Simulation summary

## CaV2B6 (Immm)
r2SCAN results
remark: metallic, and in good metals electrons carry most of the heat
bulk over shear modulus: 1.20
longitudinal sound speed: 10.5 km/s
transverse sound speed: 6.63 km/s
mean sound speed: 7.30 km/s
Debye temperature: 1020 K
minimum lattice thermal conductivity: 2.9 W/(m K)

## triclinic C8H10FeN4O6S2 (P-1, No. 2)
r²SCAN+rVV10 results
bulk over shear modulus: 2.33
longitudinal sound speed: 4.99 km/s
transverse sound speed: 2.61 km/s
mean sound speed: 2.92 km/s
Debye temperature: 407 K
minimum lattice thermal conductivity: 1.2 W/(m K)

## tetragonal CaLa3In4 (P4/mmm, No. 123)
r2SCAN results
remark: metallic, and in good metals electrons carry most of the heat
bulk over shear modulus: 2.30
longitudinal sound speed: 3.45 km/s
transverse sound speed: 1.81 km/s
mean sound speed: 2.03 km/s
Debye temperature: 194 K
minimum lattice thermal conductivity: 0.41 W/(m K)

## monoclinic Pb2CrF7 (P21/c, No. 14)
r²SCAN+U results
bulk over shear modulus: 3.28
longitudinal sound speed: 2.72 km/s
transverse sound speed: 1.27 km/s
mean sound speed: 1.43 km/s
Debye temperature: 174 K
minimum lattice thermal conductivity: 0.49 W/(m K)

## orthorhombic Gd3TaO7 (Cmcm, No. 63)
r2SCAN results
bulk over shear modulus: 1.67
longitudinal sound speed: 5.57 km/s
transverse sound speed: 3.21 km/s
mean sound speed: 3.57 km/s
Debye temperature: 446 K
minimum lattice thermal conductivity: 1.2 W/(m K)

## Sn4Sb3Te (Cmmm)
r²SCAN+rVV10 results
remark: metallic, and in good metals electrons carry most of the heat
bulk over shear modulus: 2.04
longitudinal sound speed: 3.70 km/s
transverse sound speed: 2.02 km/s
mean sound speed: 2.25 km/s
Debye temperature: 218 K
minimum lattice thermal conductivity: 0.46 W/(m K)

## tetragonal PrMgSi2 (I41/amd, No. 141)
r2SCAN results
remark: metallic, and in good metals electrons carry most of the heat
bulk over shear modulus: 1.35
longitudinal sound speed: 5.93 km/s
transverse sound speed: 3.62 km/s
mean sound speed: 4.00 km/s
Debye temperature: 431 K
minimum lattice thermal conductivity: 0.96 W/(m K)

## monoclinic Er2Mo3Si4 (P21/c, No. 14)
r2SCAN results
remark: metallic, and in good metals electrons carry most of the heat
bulk over shear modulus: 1.57
longitudinal sound speed: 6.17 km/s
transverse sound speed: 3.62 km/s
mean sound speed: 4.01 km/s
Debye temperature: 470 K
minimum lattice thermal conductivity: 1.2 W/(m K)

## cubic Lu2Ni21B6 (Fm-3m, No. 225)
r2SCAN results
remark: metallic, and in good metals electrons carry most of the heat
bulk over shear modulus: 2.54
longitudinal sound speed: 6.04 km/s
transverse sound speed: 3.07 km/s
mean sound speed: 3.44 km/s
Debye temperature: 474 K
minimum lattice thermal conductivity: 1.5 W/(m K)

## Sc5Mg3 (P4/mmm)
r2SCAN results
remark: metallic, and in good metals electrons carry most of the heat
bulk over shear modulus: 1.74
longitudinal sound speed: 5.94 km/s
transverse sound speed: 3.39 km/s
mean sound speed: 3.77 km/s
Debye temperature: 389 K
minimum lattice thermal conductivity: 0.85 W/(m K)

## Zr3Ti2Sn3 (P63/mcm)
r2SCAN results
remark: metallic, and in good metals electrons carry most of the heat
bulk over shear modulus: 1.91
longitudinal sound speed: 5.24 km/s
transverse sound speed: 2.91 km/s
mean sound speed: 3.24 km/s
Debye temperature: 350 K
minimum lattice thermal conductivity: 0.81 W/(m K)

## cubic potassium bismuthide
r²SCAN+rVV10 results
bulk over shear modulus: 1.77
longitudinal sound speed: 2.68 km/s
transverse sound speed: 1.52 km/s
mean sound speed: 1.69 km/s
Debye temperature: 149 K
minimum lattice thermal conductivity: 0.28 W/(m K)

## orthorhombic K2ZnO2 (Ibam, No. 72)
r2SCAN results
bulk over shear modulus: 3.56
longitudinal sound speed: 4.51 km/s
transverse sound speed: 2.04 km/s
mean sound speed: 2.30 km/s
Debye temperature: 268 K
minimum lattice thermal conductivity: 0.73 W/(m K)

## monoclinic V4Rh (C2/m, No. 12)
r2SCAN results
remark: metallic, and in good metals electrons carry most of the heat
bulk over shear modulus: 2.59
longitudinal sound speed: 6.60 km/s
transverse sound speed: 3.33 km/s
mean sound speed: 3.73 km/s
Debye temperature: 470 K
minimum lattice thermal conductivity: 1.3 W/(m K)

## triclinic C14H12BrClOS (P1, No. 1)
r²SCAN+rVV10 results
bulk over shear modulus: 2.21
longitudinal sound speed: 3.25 km/s
transverse sound speed: 1.73 km/s
mean sound speed: 1.93 km/s
Debye temperature: 257 K
minimum lattice thermal conductivity: 0.75 W/(m K)

## perovskite potassium vanadium trifluoride
r²SCAN+U results
bulk over shear modulus: 2.01
longitudinal sound speed: 6.03 km/s
transverse sound speed: 3.30 km/s
mean sound speed: 3.68 km/s
Debye temperature: 453 K
minimum lattice thermal conductivity: 1.2 W/(m K)

## monoclinic copper(II) selenite (CuSeO3) (P21/m, No. 11)
r²SCAN+rVV10 results
bulk over shear modulus: 1.87
longitudinal sound speed: 3.23 km/s
transverse sound speed: 1.81 km/s
mean sound speed: 2.01 km/s
Debye temperature: 250 K
minimum lattice thermal conductivity: 0.66 W/(m K)

## monoclinic SrRh2(SeO3)4 (P2/m, No. 10)
r2SCAN results
bulk over shear modulus: 1.86
longitudinal sound speed: 4.70 km/s
transverse sound speed: 2.63 km/s
mean sound speed: 2.93 km/s
Debye temperature: 362 K
minimum lattice thermal conductivity: 0.96 W/(m K)

## orthorhombic Mg2GaCrN4 (Pmn21, No. 31)
r2SCAN results
bulk over shear modulus: 2.23
longitudinal sound speed: 7.89 km/s
transverse sound speed: 4.18 km/s
mean sound speed: 4.67 km/s
Debye temperature: 611 K
minimum lattice thermal conductivity: 1.7 W/(m K)

## monoclinic C2H2N6 (P21/c, No. 14)
r²SCAN+rVV10 results
bulk over shear modulus: 2.01
longitudinal sound speed: 4.77 km/s
transverse sound speed: 2.61 km/s
mean sound speed: 2.91 km/s
Debye temperature: 411 K
minimum lattice thermal conductivity: 1.3 W/(m K)

## hexagonal ScCoGe (P-62m, No. 189)
r2SCAN results
remark: metallic, and in good metals electrons carry most of the heat
bulk over shear modulus: 1.56
longitudinal sound speed: 5.88 km/s
transverse sound speed: 3.46 km/s
mean sound speed: 3.83 km/s
Debye temperature: 456 K
minimum lattice thermal conductivity: 1.1 W/(m K)

## triclinic AuSbS2 (P-1, No. 2)
r²SCAN+rVV10 results
bulk over shear modulus: 2.56
longitudinal sound speed: 2.56 km/s
transverse sound speed: 1.30 km/s
mean sound speed: 1.45 km/s
Debye temperature: 147 K
minimum lattice thermal conductivity: 0.33 W/(m K)

## 2H-MoS2 (P63/mmc)
r²SCAN+rVV10 results
bulk over shear modulus: 1.67
longitudinal sound speed: 4.52 km/s
transverse sound speed: 2.61 km/s
mean sound speed: 2.90 km/s
Debye temperature: 328 K
minimum lattice thermal conductivity: 0.78 W/(m K)
observed: longitudinal speed of sound = 3.9 km/s (molybdenite), transverse speed of sound = 1.85 km/s (molybdenite), Debye temperature = 290 K

## CoNi2RhIr (P21/m)
r2SCAN results
remark: metallic, and in good metals electrons carry most of the heat
bulk over shear modulus: 2.11
longitudinal sound speed: 5.52 km/s
transverse sound speed: 2.98 km/s
mean sound speed: 3.32 km/s
Debye temperature: 430 K
minimum lattice thermal conductivity: 1.2 W/(m K)